With r2SCAN+rVV10 with HSE06 band edges, we obtain for a Si$_2$N$_2$O(110)/SrMg$_2$N$_2$(10$\bar{1}$1) heterostructure a valence offset (film less substrate) of -0.84 eV and a conduction offset (film less substrate) of 2.87 eV.

With r2SCAN, we obtain for Zr$_5$Ge$_2$ (C2/c) a mean interband ε2 from 800 to 2500 nm of 40.

Calculations on Ga$_6$Y$_5$ (Cmmm) with r2SCAN yield an elastic constant (C44) of 43.4 GPa, an elastic constant (C55) of 70.0 GPa and an elastic constant (C66) of 52.2 GPa.

With r2SCAN, we obtain for Heusler GaCu$_2$Sc (Fm$\bar{3}$m) a density of states within about 0.2 eV of the Fermi level of 0.317 states/eV per atom, a mean Fermi velocity of 6.461 10⁵ m/s, a Drude plasma energy (mean over directions) of 5.097 eV and a resistivity times mean free path, ρλ (mean over directions) of 13.02 10⁻¹⁶ Ω m².